Task: estimate the r2SCAN+rVV10, for its lowest face result for RbNaCa2I6 (R-3).
Answer: γs 0.12 J/m2 and surface ionisation potential (IP) of the facet 7.33 eV